Computed values

| formula | symmetry | method | colour CIELAB (L*) | colour CIELAB (a*) | colour CIELAB (b*) | colour CIELAB (C*) |
|---|---|---|---|---|---|---|
| hexagonal Ga3Pd2Sc3 | P-62m, hexagonal | DFT (r2SCAN) | 80 | 0.00 | 6 | 6 |
| Ce3UO8 | R-3m | r2SCAN+U | 52 | 1 | -8 | 8 |
| monoclinic MoV2 | C2/m, monoclinic | DFT (r2SCAN) | 82 | -1 | 4 | 4 |
| hexagonal CoGa3Sc8 | P6_3mc, hexagonal | DFT (r2SCAN) | 77 | 1 | 1 | 1 |
| Ag2Mg2F7 | Fd-3m | DFT (r2SCAN) | 25 | -7 | -3 | 8 |
| monoclinic AlS2SeY4 | P2/m, monoclinic | DFT (r2SCAN) | 70 | 3 | 4 | 5 |
| tetragonal HfOTiZr2 | P4/mmm, tetragonal | DFT (r2SCAN) | 82 | -1 | 2 | 2 |
| monoclinic HfSi2Zr | P2_1/m, monoclinic | DFT (r2SCAN) | 75 | 2 | 5 | 6 |
| rhombohedral AuCoTe2 | R-3m, rhombohedral | DFT (r2SCAN) | 70 | 3 | 4 | 5 |
| monoclinic Ba2CaLaSe4 | P2/m, monoclinic | r2SCAN+rVV10 | 39 | -1 | -13 | 13 |
| orthorhombic Nb3RhV2 | Cmmm, orthorhombic | DFT (r2SCAN) | 82 | 1 | 3 | 3 |
| cubic AlIrV2 | F-43m, cubic | DFT (r2SCAN) | 79 | -3 | -4 | 5 |
| monoclinic MnNi3 | C2/m, monoclinic | DFT (r2SCAN) | 81 | 0.00 | 4 | 4 |
| monoclinic BiLa3NP | P2_1/m, monoclinic | r2SCAN+rVV10 | 66 | 0.00 | 1 | 1 |
| tetragonal AlLaSc2 | P4/mmm, tetragonal | DFT (r2SCAN) | 83 | 1 | -2 | 2 |
| LaOs2Al2B | P4/mmm | DFT (r2SCAN) | 71 | -1 | 5 | 5 |
| tetragonal MgNb4Pt5 | P4/mmm, tetragonal | DFT (r2SCAN) | 83 | -1 | 7 | 7 |
| monoclinic BiGaIn2 | P2_1/m, monoclinic | r2SCAN+rVV10 | 93 | 0.00 | 0.00 | 0.00 |
| orthorhombic In4LaPd2Y | Amm2, orthorhombic | DFT (r2SCAN) | 79 | -1 | 2 | 3 |
| Sr2RhZn3Ga4 | P-4m2 | DFT (r2SCAN) | 83 | 5 | 10 | 11 |
| tetragonal Ca2Cu3Ge4Ni | P-4m2, tetragonal | DFT (r2SCAN) | 80 | 3 | 20 | 20 |
| monoclinic Au5In4Pd2 | P2/m, monoclinic | DFT (r2SCAN) | 89 | 0.00 | 8 | 8 |
| orthorhombic Cu7LaNi5 | Imm2, orthorhombic | DFT (r2SCAN) | 80 | 1 | 1 | 2 |
| hexagonal La2Ni12Si7 | P-6, hexagonal | DFT (r2SCAN) | 77 | -4 | 6 | 7 |
| monoclinic AsPtSe2Y4 | P2/m, monoclinic | DFT (r2SCAN) | 58 | -7 | -9 | 11 |